r2SCAN+rVV10 gives C11H18INO [P-1] a ΔE_hull of 127 meV atom⁻¹, a cohesive energy of the solid of 4.44 eV/atom, a density ρ of 1.75 g/cm³ and a formation energy with SOC of -0.187 eV/atom.
r2SCAN with HSE06 band edges predicts that huntite-type HoAl3(BO3)4 (remark: only lower bounds) has a p-type Fermi-level pinning energy relative to the valence band maximum of 1.18 eV and an n-type doping limit below the CBM of 1.93 eV.
mTASK predicts that Pd3Te8 [R-3] has a density of states within about 0.4 eV of the Fermi energy of 0.468 states/eV per atom.
HSE06 predicts that K2NaInF6 [Fm-3m] has an E_f of -2.84 eV/atom.
r2SCAN with HSE06 band edges gives Mo_V in K3VO3S [P21/m] (remark: further charges may be stable) a number of singly occupied orbitals in the +1 charge state of 0.00 and a number of singly occupied orbitals in the 0 charge state of 1.
r2SCAN+D3(BJ) predicts that a free-standing 2D crystal of Hf2Zr3Se10 [C2/m] (2 layers) has a cleavage energy Ecl of 0.39 J/m².
r²SCAN gives Dy3SbO3 [C2/m] an effective mass of electrons of 2.60 m₀.
HSE06 predicts that alpha-NaOH [Cmcm] has a theoretical minimum direct band gap of 4.92 eV and a theoretical band gap including spin-orbit coupling of 4.92 eV.
r2SCAN+rVV10 with HSE06 band edges gives the tetragonal HfO2(100)/monoclinic Cu2SiS3(010) heterojunction a valence-band offset (film minus the substrate) of -3.19 eV and a conduction-band offset (film minus the substrate) of 0.61 eV.
HSE06 gives K4HCl3 [Cmmm] a theoretical energy gap of 5.12 eV.
r²SCAN gives TlAsF4 [C2] an effective mass of electrons of 1.40 m₀.
r²SCAN predicts that Li3Hg2Tl [P4/mmm] has a mean Li Bader volume of 3.7 Å^3, a mean Hg Bader volume of 33.1 Å^3 and a mean Tl Bader volume of 35.1 Å^3.
r²SCAN predicts that pyrochlore Bi2Sn2O7 [Fd-3m] has a K0 of 176 GPa.
r2SCAN+rVV10 gives α-CdIn2Se4 a u_rms,∥c(Cd, 298 K) of 0.128 Å, an rms displacement of Cd perpendicular to c at 298 K of 0.141 Å, a u_rms,∥c(In, 298 K) of 0.131 Å, an rms displacement of In perpendicular to c at 298 K of 0.120 Å, a u_rms,∥c(Se, 298 K) of 0.123 Å and an rms displacement of Se perpendicular to c at 298 K of 0.124 Å.
Measurements on MgTiO3 (R-3) find a band gap of 3.7 eV (geikielite). PBE0 predicts that geikielite (MgTiO3) [R-3] has a theoretical minimum direct band gap of 6.17 eV.
MS2 predicts that neutral Mg_i in half-Heusler MgPtSn (24-atom cell) has a density of states within about 0.4 eV of the Fermi energy of 0.396 states/eV per atom.